## NbMnNi14 (space group P4/mmm)
r²SCAN results
shortest Ni–Ni bond length: 2.45 Å
shortest Mn–Ni distance: 2.51 Å
shortest Nb–Ni distance: 2.51 Å

## potassium barium iodide K₂BaI₄ (space group C2/m, no. 12)
r2SCAN+rVV10 results
shortest Ba–I distance: 3.37 Å
shortest K–I distance: 3.41 Å

## SnBr₄·5H₂O (space group C2/c, no. 15)
r2SCAN+rVV10 results
shortest O–H distance: 0.97 Å
shortest Sn–O distance: 2.14 Å
shortest H–Br distance: 2.43 Å
shortest Sn–Br distance: 2.57 Å

## intermetallic ZrTi₃In₃ (space group P6₃/m, no. 176)
r²SCAN results
shortest Ti–In distance: 2.81 Å
shortest Zr–In distance: 3.02 Å

## nickel iridium boride NiIr₃B₃ (space group R-3, no. 148)
r²SCAN results
shortest Ir–B distance: 2.11 Å
shortest Ni–B distance: 2.14 Å

## silver bismuth palladium oxide Ag₂Bi₂PdO₆ (space group C2/m, no. 12)
r²SCAN results
shortest Pd–O distance: 2.02 Å
shortest Ag–O distance: 2.06 Å
shortest Bi–O distance: 2.25 Å

## InPtTeO₆ (space group P4₂nm, no. 102)
r²SCAN results
shortest Te–O distance: 2.01 Å
shortest Pt–O distance: 2.02 Å
shortest In–O distance: 2.13 Å

## intermetallic SrPd₂ZnAl (space group I-4m2, no. 119)
r²SCAN results
shortest Pd–Al distance: 2.54 Å
shortest Pd–Zn distance: 2.54 Å
shortest Sr–Pd distance: 3.30 Å